DFT results

orthorhombic Y3Ge5 was studied in DFT-r2SCAN, where its energy of the highest-frequency phonon mode equals 28 meV.

The (101) surface of PuTe2 (space group P4/nmm) (7.8 Å film) was studied in DFT-r2SCAN, where its DOS within ~0.2 eV of EF equals 1.330 states/eV per atom, its spin polarization P close to the Fermi level equals 99.47 % and its largest local spin magnetic moment μ_spin equals 5.255 Bohr magnetons.